Calculated properties

h-yttrium indium oxide, chlorine-on-oxygen substitution ($\mathrm{Cl_{O}}$), 6c (0.36, 0, 0.44) / HSE06 / (+1/0) donor level above the valence band: 3.56 eV / (+1/0) donor level below the conduction band: 0.03 eV
Cu2MoSe4 (P-42m), Nb on Mo's site / r²SCAN+rVV10 with HSE06 band edges / (0/-1) acceptor level above the valence band: 0.13 eV / (0/-1) acceptor level below the conduction band: 1.22 eV
cubic indium(III) oxide, nitrogen-on-oxygen substitution complexed with a gallium-on-indium substitution ($\mathrm{N_{O}}$–$\mathrm{Ga_{In}}$) / PBE0 (remark: the host may rearrange around Ga_In–N_O(+4)) / (+4/+3) transition level above the valence band: 1.10 eV
diamond (carbon), substitutional tin complexed with substitutional tin ($\mathrm{Sn_{C}}$–$\mathrm{Sn_{C}}$) / r2SCAN (remark: Sn_C–Sn_C(0) may not be converged; Sn_C–Sn_C(-2) may not be converged) / (0/-2) transition level above the valence band: 3.86 eV
monoclinic HfO2 (P21/c), N on O's site next to S on O's site / r2SCAN (remark: N_O–S_O(+7) has rearranged away from the named sites; N_O–S_O(+7) may not be converged; N_O–S_O(+5) may not be converged; a level of N_O–S_O may be missing) / (+7/+5) transition level above the valence band: 0.19 eV
Ba$_2$CaTeO$_6$ (Fm-3m, cubic), vacancy on the calcium sublattice ($\mathrm{V_{Ca}}$) / r²SCAN with HSE06 band edges / (-1/-2) double acceptor level above the valence band: 1.18 eV / (-1/-2) double acceptor level below the conduction band: 4.05 eV
Al2BiSb (I-42d), bismuth-on-aluminum antisite / r²SCAN+rVV10 with HSE06 band edges (remark: further charges may be stable) / (+1/0) donor level above the valence band: 0.51 eV / (+1/0) donor level below the conduction band: 0.76 eV
BaHf(PO4)2 (C2/m), interstitial H / DD-RSH-CAM (remark: further charges may be stable) / (+1/-1) transition level above the valence band: 6.28 eV / (+1/-1) transition level below the conduction band: 3.07 eV
Ba2TiO4 (P21/c), Nb on Ti's site / DD-RSH-CAM / (+1/0) donor level above the valence band: 5.64 eV / (+1/0) donor level below the conduction band: 1.66 eV / (0/-1) acceptor level above the valence band: 5.85 eV / (0/-1) acceptor level below the conduction band: 1.45 eV / (-1/-2) double acceptor level above the valence band: 6.69 eV / (-1/-2) double acceptor level below the conduction band: 0.61 eV
NaPO$_3$NH$_3$ (monosodium phosphoramidate) (P6$_3$, hexagonal), native nitrogen interstitial ($\mathrm{N_{i}}$) / HSE06 / (+1/0) donor level above the valence band: 2.17 eV / (+1/0) donor level below the conduction band: 4.90 eV / (0/-1) acceptor level above the valence band: 3.64 eV / (0/-1) acceptor level below the conduction band: 3.42 eV / (-1/-3) transition level above the valence band: 5.28 eV / (-1/-3) transition level below the conduction band: 1.78 eV
Ca$_9$CdO$_{10}$ (C2/m, monoclinic), nitrogen-on-oxygen substitution ($\mathrm{N_{O}}$), Wyckoff position 4i (0.25, 0, 0.75) / HSE06 / (+3/+2) triple donor level above the valence band: 0.02 eV / (+3/+2) triple donor level below the conduction band: 5.07 eV / (+2/+1) double donor level above the valence band: 0.49 eV / (+2/+1) double donor level below the conduction band: 4.60 eV / (+1/0) donor level above the valence band: 1.03 eV / (+1/0) donor level below the conduction band: 4.06 eV
ScAsS$_3$ (Pnma, orthorhombic), arsenic on the sulfur site ($\mathrm{As_{S}}$), 4c (0.3, 0.25, 0.21) / r²SCAN+rVV10 with HSE06 band edges / (+1/0) donor level above the valence band: 0.68 eV / (+1/0) donor level below the conduction band: 0.91 eV / (0/-1) acceptor level above the valence band: 1.04 eV / (0/-1) acceptor level below the conduction band: 0.55 eV
quartz (silicon dioxide) (P3$_2$21, trigonal), vacancy on the oxygen sublattice complexed with a zirconium-on-silicon substitution ($\mathrm{V_{O}}$–$\mathrm{Zr_{Si}}$) / HSE06 / (0/-1) acceptor level above the valence band: 6.76 eV / (0/-1) acceptor level below the conduction band: 1.02 eV
Ga4SnSb2Se (I-42m), Sb on Sn's site / r²SCAN+rVV10 with HSE06 band edges / (+1/0) donor level above the valence band: 0.67 eV / (+1/0) donor level below the conduction band: 0.00 eV
Sr$_7$Hf(BO$_3$)$_6$ (R-3, rhombohedral), vacancy on the oxygen sublattice ($\mathrm{V_{O}}$), 18f site at (0.01, 0.74, 0.8) / DD-RSH-CAM / (-1/-2) double acceptor level above the valence band: 8.00 eV / (-1/-2) double acceptor level below the conduction band: 0.28 eV
Sr$_2$CaO$_3$ (P-3m1, trigonal), lithium-on-calcium substitution ($\mathrm{Li_{Ca}}$) / r²SCAN with HSE06 band edges / (0/-1) acceptor level above the valence band: 1.05 eV / (0/-1) acceptor level below the conduction band: 3.82 eV
SbPO4 (P21/m), O vacancy, site 4f at 0.18 0.57 0.23 / DD-RSH-CAM (remark: further charges may be stable) / (+2/0) transition level above the valence band: 3.23 eV / (+2/0) transition level below the conduction band: 3.64 eV
BaSr$_4$Au$_2$O$_8$ (I4/mmm, tetragonal), vanadium-on-strontium substitution / HSE06 / (+3/+2) triple donor level above the valence band: 0.11 eV / (+3/+2) triple donor level below the conduction band: 2.91 eV / (+2/+1) double donor level above the valence band: 0.83 eV / (+2/+1) double donor level below the conduction band: 2.19 eV / (+1/0) donor level above the valence band: 1.32 eV / (+1/0) donor level below the conduction band: 1.70 eV
CaTe$_2$ (Pa-3, cubic), hydrogen interstitial ($\mathrm{H_{i}}$) / r²SCAN+rVV10 with HSE06 band edges (remark: further charges may be stable) / (+1/-1) transition level above the valence band: 1.15 eV / (+1/-1) transition level below the conduction band: 1.44 eV
beta-Ge3N4 (P63/m), interstitial Ge / HSE06 (remark: further charges may be stable) / (+2/+1) double donor level above the valence band: 2.26 eV / (+2/+1) double donor level below the conduction band: 1.44 eV / (+1/0) donor level above the valence band: 3.65 eV / (+1/0) donor level below the conduction band: 0.05 eV
Mg5CdS6 (C2/m), Gd on Cd's site / HSE06 (remark: further charges may be stable; 4f levels left out) / (+1/0) donor level above the valence band: 3.05 eV / (+1/0) donor level below the conduction band: 0.02 eV
GaAlN2 (I-42d), N on Al's site / HSE06 / (-1/-2) double acceptor level above the valence band: 4.07 eV / (-1/-2) double acceptor level below the conduction band: 0.16 eV
Cs$_3$Pr$_2$PmS$_6$ (C2/m, monoclinic), vacancy on the promethium sublattice ($\mathrm{V_{Pm}}$) / r²SCAN+rVV10 with HSE06 band edges (remark: further charges may be stable; 4f levels left out) / (+3/+1) transition level above the valence band: 0.62 eV / (+3/+1) transition level below the conduction band: 2.38 eV / (+1/-2) transition level above the valence band: 1.28 eV / (+1/-2) transition level below the conduction band: 1.72 eV / (-2/-3) triple acceptor level above the valence band: 1.47 eV / (-2/-3) triple acceptor level below the conduction band: 1.54 eV
BaAu$_2$O$_4$ (I4$_1$/a, tetragonal), native gold interstitial ($\mathrm{Au_{i}}$) / HSE06 (remark: further charges may be stable) / (+1/0) donor level above the valence band: 2.44 eV / (+1/0) donor level below the conduction band: 0.66 eV